DFT results

When La2Mg4CoPt [Amm2] is calculated with r2SCAN with spin–orbit coupling, the local orbital moment on Co for spin quantisation along the c axis is 0.067 μ_B, the local orbital moment on Pt for spin quantisation along the c axis is 0.005 μ_B, the Co orbital moment for magnetization along the a axis is 0.076 μ_B and the Pt orbital moment for magnetization along the a axis is -0.003 μ_B.